Computed values

Formula; Space group; Functional; Result
Cu2Ag2Au3Zn4; P-3m1; r²SCAN; "cell volume V 171.9 Å³; number of formula units Z 1"
LaCdSi; I41md; GGA-PBEsol; cell volume V (Z = 4) 291.5 Å³
K2Li2ThS4; C2/m; PET-MAD-S 1.6 (machine-learned potential); cell volume V (Z = 2) 439.9 Å³
C3 Mo1 N3 Nb5; P3m1, trigonal; r²SCAN; "cell volume V (Z = 1) 132.1 Å³; volume per atom 11.01 Å³"
Ir1 Li1 S2; P3m1, trigonal; r²SCAN; "cell volume V 68.88 Å³; number of formula units Z 1"
F6 K2 Ni1 Zn1; Fm3̄m, cubic; r2SCAN+U; cell volume V (Z = 4) 522.8 Å³
Ag3CuRh2O6; C2/m; r²SCAN; cell volume V (Z = 2) 298.1 Å³
La2 Pb1 S4; I4̄2d, tetragonal; PET-OMAD-S (machine-learned potential); "cell volume V 659.9 Å³; number of atoms in the cell 28"
RbCsO6; Cmmm; GGA-PBEsol; "cell volume V 310.7 Å³; number of atoms in the cell 16"
C1 Ge2 Sn3; I4̄m2, tetragonal; PET-OMAD-S (machine-learned potential); cell volume V (Z = 2) 285.0 Å³
Li1 Pt2 Zn1; R3m, rhombohedral; r²SCAN; cell volume V (hexagonal axes, Z = 3) 170.4 Å³
2H-gold; -; DFT-LDA; "cell volume V 33.34 Å³; number of atoms in the cell 2"
Al1 Ta1 Ti1; P4/nmm, tetragonal; SG4; "cell volume V 100.7 Å³; number of atoms in the cell 6; volume per atom 16.78 Å³"
As1 Mn1 Pt5; P4/mmm, tetragonal; r²SCAN; "cell volume V 110.7 Å³; number of atoms in the cell 7"
Pb1 Si3 Sn6; Cm, monoclinic; r²SCAN; "cell volume V (20 atoms) 613.2 Å³; volume per atom 30.66 Å³"
InBiSb; P63/mmc; r2SCAN+rVV10; cell volume V (Z = 2) 174.9 Å³
F7 Rb3 Zr1; P4/mbm, tetragonal; r²SCAN; "cell volume V 415.8 Å³; number of formula units Z 2"
Co1 V1; Pm3̄m, cubic; HSE; "cell volume V 24.56 Å³; number of atoms in the cell 2; volume per atom 12.28 Å³"
Mg1 S1 Se4 Zn4; R3m, rhombohedral; PET-OMat-S (machine-learned potential); cell volume V (hexagonal axes, 30 atoms) 706.6 Å³
N34 Sc39; P3̄m1, trigonal; r²SCAN; cell volume V (Z = 1) 898.6 Å³
Re1 V2 W2; I4/mmm, tetragonal; r²SCAN; "cell volume V 144.9 Å³; number of atoms in the cell 10"
Ag1 La2 Pt3 Sn4; P4̄m2, tetragonal; r²SCAN; "cell volume V 230.5 Å³; number of atoms in the cell 10"
S4 Sn1 V1; P3m1, trigonal; PBE+D3(BJ); cell volume V (6 atoms) 119.1 Å³
In1 Mg2 Y3 Zn3; Amm2, orthorhombic; r²SCAN; cell volume V (18 atoms) 401.8 Å³